monoclinic Li6PS5I
functional: r2SCAN shifted to the HSE06 gap
lowest photon energy with direct absorption coefficient α_dir ≥ 1 μm⁻¹: 4.23 eV
calculated excess of the optical onset over the energy gap: 0.82 eV
lowest photon energy with direct absorption coefficient α_dir ≥ 10 μm⁻¹: 4.84 eV
direct absorption coefficient at 589 nm: 0.00 per μm
maximum theoretical PV efficiency for a 0.5-micrometer-thick absorber (direct absorption only): 0.2 %